First-principles data

CuZn2Cl6 [C2/c]; r²SCAN+U+rVV10; magnetic moment per formula unit: 1.00 μB
TlAgS [Pnma]; HSE06; magnetic moment per formula unit: 0.00 μB
ZnGaAlS4 [I-4]; r²SCAN+rVV10; magnetic moment per formula unit: 0.00 μB
NaY4Cu3W8O32 [C2]; HSE06; magnetic moment per formula unit: 0.00 μB
B4CN2 [Imma]; r2SCAN; magnetic moment per formula unit: 0.00 μB
NpRhIn5 [P4/mmm]; r2SCAN; magnetic moment per formula unit: 0.00 μB
Rb4Bi2Hf2O9 [R-3m]; r2SCAN; magnetic moment per formula unit: 0.00 μB
Pb2(SeO4)F2 [C2/c]; r2SCAN; magnetic moment per formula unit: 0.00 μB
VGa4 [Im-3m]; PBEsol (remark: the magnetic order is undecided); magnetic moment per formula unit: 0.00 μB
Fe7Ni [R-3m]; PBEsol (remark: another spin order may be lower); magnetic moment per formula unit: 17.12 μB
Mg4N2Se [Fd-3m]; r²SCAN+rVV10; magnetic moment per formula unit: 0.00 μB
Mn3Al2Si3O12 [Ia-3d]; optB88-vdW (remark: in its own antiferromagnetic order); magnetic moment per formula unit: 0.00 μB
Pt4Pd6LiNi [I4/mmm]; AM05 (remark: another spin order may be lower); magnetic moment per formula unit: 2.08 μB
NiAs-type MgS; r2SCAN; magnetic moment per formula unit: 0.00 μB
In4Se5S [Imm2]; r²SCAN+rVV10; magnetic moment per formula unit: 0.00 μB
MoFe8 [I4/mmm]; PBEsol (remark: another spin order may be lower); magnetic moment per formula unit: 6.91 μB
Tl2PtI2Cl4 [I4/mmm]; r²SCAN+rVV10; magnetic moment per formula unit: 0.00 μB
TiV2NbO8 [Cmm2]; AM05 (remark: another spin order may be lower); magnetic moment per formula unit: 3.0 μB
Na3BN2 [P2_1/c]; r²SCAN+rVV10; magnetic moment per formula unit: 0.00 μB
RbNa2TaP8 [P4/nnc]; r²SCAN+rVV10; magnetic moment per formula unit: 0.00 μB
CrFe2Si [Fm-3m]; PBEsol (remark: other calculations of this phase find no net moment); magnetic moment per formula unit: 1.99 μB
Ti2Nb2In [C2/m]; r2SCAN; magnetic moment per formula unit: 2.13 μB
Ti5MnAl2 [I4/mmm]; r2SCAN; magnetic moment per formula unit: 2.06 μB
HfZrMoCo [P4mm]; LDA; magnetic moment per formula unit: 0.00 μB
FeO [P2]; r²SCAN+U; magnetic moment per formula unit: 0.00 μB
PtTlPb [P4/mbm]; r²SCAN+rVV10; magnetic moment per formula unit: 0.00 μB
TiVCu4In2 [P4/mmm]; r2SCAN; magnetic moment per formula unit: 0.00 μB
Mn2TiO6 [P4_2/mnm]; r2SCAN; magnetic moment per formula unit: 0.00 μB
Fe5Ir [P4/mmm]; PBEsol; magnetic moment per formula unit: 11.53 μB
Cs2CdNp2Se6 [C2/m]; r²SCAN+rVV10; magnetic moment per formula unit: 0.00 μB
In4SnTe7 [Pc]; r²SCAN+rVV10; magnetic moment per formula unit: 0.00 μB
wurtzite BeTe; r²SCAN+rVV10; magnetic moment per formula unit: 0.00 μB